DFT results

At the AM05 level, hexagonal LaBr3 (P63/m) shows a unit cell volume of 247.8 Å³ and a number of formula units Z of 2.
According to r²SCAN, Cd4HgSe5 (I-4) has a unit cell volume of 581.2 Å³ and a number of formula units Z of 2.
At the r²SCAN level, orthorhombic LiSc2RuC4 (Immm) shows a unit cell volume (Z = 2) of 178.6 Å³.
At the r²SCAN level, orthorhombic CsRbK2Zn2O4 (Amm2) shows a unit cell volume of 454.8 Å³ and a number of atoms in the cell of 20.
At the r²SCAN+D3(BJ) level, hexagonal ScB5N6 (P-6m2) shows a unit cell volume of 122.5 Å³ and a number of atoms in the cell of 12.
At the GGA-PBE level, cubic Cr7Zn6Ge2 (Fd-3m) shows a unit cell volume (Z = 8) of 1778 Å³.
At the GGA-PBEsol level, monoclinic Mg5CdO6 (Cm) shows a unit cell volume of 283.5 Å³ and a number of atoms in the cell of 24.
At the r²SCAN level, tetragonal UIr2Ge2 (P4/nmm) shows a unit cell volume (Z = 2) of 179.4 Å³.
According to r²SCAN, monoclinic AgBeF3 (C2/c) has a unit cell volume of 492.0 Å³, a number of formula units Z of 8 and a volume per atom of 12.30 Å³.
According to r²SCAN, Co5Al4Sn (P4/mmm) has a unit cell volume (Z = 1) of 119.8 Å³.
At the HSE06 level, rhombohedral AlVO3 (R-3) shows a unit cell volume (hexagonal axes) of 278.1 Å³ and a number of formula units Z of 6.
According to PBE+rVV10L, trigonal Sc2AlN3 (P-3m1) has a unit cell volume of 62.64 Å³ and a number of formula units Z of 1.